Computed values

Compound & Symmetry & Functional & Remark & Result \\
\hline
hexagonal Sc$_3$In & - & r²SCAN & - & unit cell volume 185.8 Å³; number of formula units Z 2 \\
HfTiNi$_2$Cu$_2$In$_2$ & I$\bar{4}$ & MACE-MPA-0 (machine-learned potential) & - & cell volume 515.3 Å³; number of formula units Z 4 \\
PtSTe & P3m1 & GGA-PBE & - & volume of the unit cell (3 atoms) 65.24 Å³ \\
TiAlN$_2$ & P4/mmm & r²SCAN & - & unit cell volume (Z = 1) 36.12 Å³ \\
WMoGe$_2$Si$_2$ & P4mm & GGA-PBE & - & conventional cell volume 87.08 Å³; number of atoms in the cell 6; volume per atom 14.51 Å³ \\
silicon carbide (SiC) & P6$_3$/mmc & GGA-PBEsol & - & cell volume 33.41 Å³; number of formula units Z 2 \\
Ni$_2$PdIn & P4/mmm & HSE & doubtful: it relaxed to a cell whose proportions differ from the given one's by over 8% & unit cell volume 58.83 Å³; number of atoms in the cell 4 \\
HfCo$_2$Ir & P4/mmm & r²SCAN & - & unit cell volume (Z = 1) 56.12 Å³ \\
LaIn$_7$Se$_{20}$ & Cm & r2SCAN+rVV10 & - & volume of the conventional unit cell 1556 Å³; number of formula units Z 2 \\
Zn2InPN4 & Pc & r²SCAN & - & cell volume 185.1 Å³; number of atoms in the cell 16 \\
NbNi7 & Fm-3m & r²SCAN & doubtful & unit-cell volume (32 atoms) 362.6 Å³; volume per atom 11.33 Å³ \\
CuNi$_3$In$_2$ & P$\bar{6}$m2 & SevenNet-l3i5 (machine-learned potential) & - & cell volume 96.09 Å³; number of formula units Z 1 \\